Compound  Symmetry  System  Method  Remark  Cleavage energy Ecl [J/m2]
indium monotelluride (InTe)  R3m, no. 160  2D sheet, 1 layer thick  PBE+D3(BJ)  -  0.31
orthorhombic Bi2Se3  Pnma  sheet, 1 layer  r²SCAN+D3(BJ)  -  0.47
α-tin monoxide  P4/nmm, no. 129  2D sheet, 3-layer-thick film  vdW-DF-cx  -  0.56
ZnGeBr6  R3, no. 146  2D sheet, 3-layer-thick film  PET-MAD-S 1.6+D3(BJ) (machine-learned potential)  -  0.22
Pb5SnO6  Pm, no. 6  2D sheet, 1 layer thick  rVV10  -  0.47
PbSnO2  I-4m2, no. 119  2D sheet, 1 layer thick  r²SCAN+rVV10  -  0.45
TaMoSe4  Cm, no. 8  2D sheet, 1 layer thick  DFT-LDA  -  0.42
Sb4SSe2Te3  Cm, no. 8  2D sheet, 1 layer thick  r²SCAN+D3(BJ)  -  0.31
2H-WSSe  -  2D sheet, 2-layer-thick film  r²SCAN+D3(BJ)  -  0.52
alpha-platinum dioxide  P6_3mc, no. 186  2D sheet, 2-layer-thick film  MACE-MPA-0+D3(BJ) (machine-learned potential)  -  0.73
VCrO2Cl2  Pmm2, no. 25  2D sheet, 1 layer thick  rev-vdW-DF2  -  0.22
Bi4Sb2Te9  C2/m, no. 12  2D sheet, 1 layer thick  PBE+D3(BJ)  -  0.45
1T-HfS2  P-3m1  sheet, 5 layers  SevenNet-0+D3(BJ) (machine-learned potential)  -  0.44
SnCuO2  P4mm, no. 99  2D sheet, 1 layer thick  r²SCAN+D3(BJ)  -  0.32
BiSbSe3  R3m  sheet, 3 layers  PET-OMat-S+D3(BJ) (machine-learned potential)  -  0.37
Pb3Si2C3  P3m1, no. 156  2D sheet, 2-layer-thick film  rev-vdW-DF2  doubtful  0.63